compound; symmetry; method; result
TaCrPt2; P4/mmm, No. 123; r²SCAN; "μ0M 0.44 T; spin polarization at EF -26 %"
MnMoF5; C2/c; r²SCAN+U; μ0M 0.23 T
K3HgF6; P21/c; r²SCAN; μ0M 0.064 T
Ba2Zn2Si; C2/m, No. 12; r²SCAN; "μ0M 0.013 T; spin polarization at EF -13 %"
La3ScAg4; P4/mmm; r²SCAN; "μ0M 0.010 T; spin polarization at EF 7 %"
Sr2RhO4; I41/acd; r²SCAN; "μ0M 0.12 T; spin polarization at EF -100 %"
Sc2Mn3Ru; C2/m, No. 12; r²SCAN; "μ0M 0.29 T; spin polarization at EF -20 %"
BaV2SbO8; P-3, No. 147; r²SCAN+U; "μ0M 0.054 T; spin polarization at EF -51 %"
Gd5Ru2; C2/c, No. 15; r²SCAN; "μ0M 2.33 T; spin polarization at EF 31 %"
CuAl2O4; Cm, No. 8; r²SCAN; "μ0M 0.18 T; spin polarization at EF -100 %"
K2CuP4O12; Cc, No. 9; r²SCAN; μ0M 0.045 T
AgMgRuF6; P-31c, No. 163; r²SCAN; μ0M 0.092 T